Calculations on TaAu<sub>3</sub> (P4/mmm) with HSE06 hybrid DFT yield a cell volume (4 atoms) of 69.75 Å³. Calculations on CuGePSe (R3m) with r2SCAN meta-GGA yield a volume of the unit cell (hexagonal axes) of 244.1 Å³ and a number of formula units Z of 3. With r2SCAN meta-GGA, we obtain for IrRhNi<sub>4</sub>Al<sub>6</sub> (I4mm) a conventional cell volume of 297.0 Å³ and a number of atoms in the cell of 24. With MACE-MPA-0+D3(BJ) (machine-learned potential), we obtain for Ba<sub>2</sub>HfZrO<sub>6</sub> (Fm-3m) a conventional cell volume of 596.0 Å³ and a number of formula units Z of 4. With DFT (PBEsol), we obtain for BaSnO3 (R-3c) a cell volume (hexagonal axes) of 421.6 Å³, a number of formula units Z of 6 and a volume per atom of 14.05 Å³. With r2SCANh, we obtain for Mg<sub>15</sub>HgW<sub>8</sub>O<sub>40</sub> (Cm) a cell volume V of 1551 Å³ and a number of atoms in the cell of 128. Calculations on La<sub>21</sub>Mo<sub>8</sub>C<sub>12</sub>Bi<sub>7</sub> (Fm-3m) with r2SCAN meta-GGA yield a volume of the conventional unit cell of 4883 Å³ and a number of formula units Z of 4. Calculations on Ni<sub>2</sub>B<sub>3</sub> (P6<sub>3</sub>/mmc) with r2SCAN meta-GGA yield a conventional cell volume of 82.91 Å³ and a number of atoms in the cell of 10.